r2SCAN meta-GGA gives a (001)-oriented surface of orthorhombic Ti2NbSn (Cmcm, No. 63) (4.7 Å thick film) (remark: doubtful: the cells may differ in a second way, such as a distortion that only some of them made, so their differences needn't come from the stated change) a vacuum work function of 4.37 eV.
r2SCAN+rVV10 predicts that a (010)-oriented surface of triclinic NaYbP2S6 (P-1, No. 2) (outermost layer S, subsurface P) has a vacuum work function of 4.63 eV.
r2SCAN meta-GGA gives a (110)-oriented surface of cubic Ba4CaB3N6 (Im-3m, No. 229) (outermost layer 2 N, subsurface Ba2B2) a vacuum work function of 1.99 eV.
r2SCAN meta-GGA predicts that a (100)-oriented surface of tetragonal Fe4AgAl5 (P4/mmm, No. 123) (outermost layer Fe4Ag, subsurface 5 Al) has a vacuum work function of 4.21 eV.
r2SCAN+rVV10 predicts that a (100)-oriented surface of monoclinic CrNbS5 (P21/m, No. 11) (outermost layer S, subsurface S and S) has a vacuum work function of 5.21 eV.
r2SCAN+D3(BJ) gives a sheet of NiTe (two layers, turned 180°, Te over a deeper Te) a vacuum work function of 4.72 eV.
r2SCAN meta-GGA gives a (210)-oriented surface of cubic TiAuTl (F-43m, No. 216) a vacuum work function of 4.10 eV.
r2SCAN meta-GGA predicts that a (001)-oriented surface of orthorhombic YNiAl3 (Pnma, No. 62) (21.1 Å thick film) has a vacuum work function of 2.92 eV.